| compound | symmetry | case | theory | remark | ΔE_sub [eV] |
|---|---|---|---|---|---|
| CuHgSeBr | Pmma | Hg-site In (In_{Hg}) (site 2 of 2), 1 in 8 | r2SCAN | - | 0.18 |
| Y₅NiSe₄ | I4/m | Se-site S (S_{Se}), 1 in 12 | HSE06 | - | -0.39 |
| TaW₇ | P4̄m2 | Ta-site Nb (Nb_{Ta}), 1 in 4 | N12 | doubtful: it includes the strain energy of another functional's geometry | 0.10 |
| CdI2-type SnSe₂ | - | Sn-site Pd (Pd_{Sn}), 1 in 9 | r²SCAN+rVV10 | - | 0.35 |